When Si (space group Imma) is calculated with r²SCAN shifted to the HSE06 gap, the refractive index at long wavelengths is 3.39, the electronic permittivity is 11.5, the refractive index at 589 nm is 3.94, the birefringence at long wavelengths is 0.068, the birefringence at 589 nm is 0.178 and the onset of direct absorption at 1 per μm is 1.97 eV. Experimentally, Si (Fd-3m) has a refractive index of 3.5 (typical value). Experimentally, Si (diamond, Fd-3m) has an electronic permittivity of 11.7 (300 K).
When monoclinic Ca₂CrRuO₆ (space group #12) is calculated with r²SCAN+U shifted to the HSE06 gap, the refractive index at long wavelengths is 2.61, the electronic permittivity is 6.80, the refractive index at 589 nm is 3.29, the birefringence at long wavelengths is 0.035, the birefringence at 589 nm is 0.117 and the onset of direct absorption at 1 per μm is 2.07 eV.
When RbRa2BiO5 (space group Immm) is calculated with r²SCAN shifted to the HSE06 gap, the refractive index at long wavelengths is 2.00, the electronic permittivity is 3.99, the refractive index at 589 nm is 2.08, the birefringence at long wavelengths is 0.064, the birefringence at 589 nm is 0.083 and the onset of direct absorption at 1 per μm is 3.04 eV.
We ran r²SCAN+rVV10 shifted to the HSE06 gap on monoclinic ordered Ta₀.₅Nb₀.₅S₂ (space group #6) and found that its refractive index at long wavelengths is 4.43, its electronic permittivity is 19.6, its refractive index at 589 nm is 2.84, its birefringence at long wavelengths is 2.181, its birefringence at 589 nm is 0.612 and its onset of direct absorption at 1 per μm is 0.63 eV.
We ran r²SCAN shifted to the HSE06 gap on monoclinic Ba₃Pb(SO₄)₄ (space group #6) and found that its refractive index at long wavelengths is 1.72, its electronic permittivity is 2.96, its refractive index at 589 nm is 1.74, its birefringence at long wavelengths is 0.020, its birefringence at 589 nm is 0.021 and its Abbe number is 63.
We ran r²SCAN shifted to the HSE06 gap on Cs2BaAs2O6 (space group C2/m) and found that its refractive index at long wavelengths is 1.75, its electronic permittivity is 3.05, its refractive index at 589 nm is 1.77, its birefringence at long wavelengths is 0.030, its birefringence at 589 nm is 0.044 and its Abbe number is 37.
When Fr2LiPd3F12 (space group R-3m) is calculated with r²SCAN shifted to the HSE06 gap, the refractive index at long wavelengths is 1.88, the electronic permittivity is 3.54, the refractive index at 589 nm is 2.13, the birefringence at long wavelengths is 0.224, the birefringence at 589 nm is 0.551 and the onset of direct absorption at 1 per μm is 2.30 eV.
We ran r²SCAN+rVV10 shifted to the HSE06 gap on monoclinic MgPSeS₂ (space group #12) and found that its refractive index at long wavelengths is 2.35, its electronic permittivity is 5.50, its refractive index at 589 nm is 2.45, its birefringence at long wavelengths is 0.295, its birefringence at 589 nm is 0.344 and its Abbe number is 18.
We ran r²SCAN+U shifted to the HSE06 gap on Y3Mn2Sb3O14 (space group R-3m) and found that its refractive index at long wavelengths is 1.94, its electronic permittivity is 3.77, its refractive index at 589 nm is 1.98, its birefringence at long wavelengths is 0.009, its birefringence at 589 nm is 0.010 and its onset of direct absorption at 1 per μm is 3.54 eV.
We ran r²SCAN shifted to the HSE06 gap on Ca2MgNpO6 (space group P21/c) and found that its refractive index at long wavelengths is 1.98, its electronic permittivity is 3.91, its refractive index at 589 nm is 2.02, its birefringence at long wavelengths is 0.018, its birefringence at 589 nm is 0.019 and its Abbe number is 33.
We ran r²SCAN+rVV10 shifted to the HSE06 gap on orthorhombic NaAgPbCl₄ (space group #74) and found that its refractive index at long wavelengths is 1.88, its electronic permittivity is 3.53, its refractive index at 589 nm is 1.93, its birefringence at long wavelengths is 0.040, its birefringence at 589 nm is 0.042 and its Abbe number is 25.
We ran r²SCAN shifted to the HSE06 gap + spin-orbit coupling on Rb2PbGeI6 (space group Fm-3m) and found that its refractive index at long wavelengths is 2.86, its electronic permittivity is 8.21, its refractive index at 589 nm is 3.11, its onset of direct absorption at 1 per μm is 0.62 eV, its computed onset above band gap is 0.22 eV and its onset of direct absorption at 10 per μm is 1.56 eV.
When cubic Cs₂GaNpCl₆ (space group #225) is calculated with r²SCAN+rVV10 shifted to the HSE06 gap, the refractive index at long wavelengths is 1.75, the electronic permittivity is 3.05, the refractive index at 589 nm is 1.78, the Abbe number is 27, the onset of direct absorption at 1 per μm is 3.63 eV and the computed onset above band gap is 0.20 eV.
We ran r²SCAN+U shifted to the HSE06 gap on LiY2CrO6 (space group P21/c) and found that its refractive index at long wavelengths is 2.41, its electronic permittivity is 5.79, its refractive index at 589 nm is 2.86, its birefringence at long wavelengths is 0.166, its birefringence at 589 nm is 0.312 and its onset of direct absorption at 1 per μm is 2.16 eV.
When monoclinic CaGaTaO₅ (space group #15) is calculated with r²SCAN shifted to the HSE06 gap, the refractive index at long wavelengths is 1.92, the electronic permittivity is 3.67, the refractive index at 589 nm is 1.95, the birefringence at long wavelengths is 0.009, the birefringence at 589 nm is 0.014 and the Abbe number is 37.
We ran r²SCAN+rVV10 shifted to the HSE06 gap on triclinic C₁₀H₁₃BiCl₂O₂ (space group #2) and found that its refractive index at long wavelengths is 1.82, its electronic permittivity is 3.32, its refractive index at 589 nm is 1.87, its birefringence at long wavelengths is 0.113, its birefringence at 589 nm is 0.122 and its Abbe number is 24.